Calculated properties

compound & space group & functional & result \\
\hline
NiNb$_{4}$Si & No. 124 & r²SCAN & per-axis rms displacement of Nb atoms from equilibrium at 298 K 0.063 Å; per-axis rms displacement of Ni atoms from equilibrium at 298 K 0.061 Å; per-axis rms displacement of Si atoms from equilibrium at 298 K 0.063 Å \\
C$_{18}$H$_{10}$S$_{2}$ & No. 14 & r2SCAN+rVV10 & mean Bader effective charge Q$_{B}$ of C -0.05 e; mean Bader effective charge Q$_{B}$ of H 0.06 e; mean Bader effective charge Q$_{B}$ of S 0.19 e \\
Sn$_{2}$W$_{2}$S$_{7}$Se & No. 8 & r²SCAN & electronic density of states near the Fermi level (within about 0.4 eV) 0.310 states/eV per atom \\
CuLaAs & No. 194 & r²SCAN & imaginary part of the interband dielectric function at 3 eV 9.2; imaginary part of the interband dielectric function at 5 eV 8.9 \\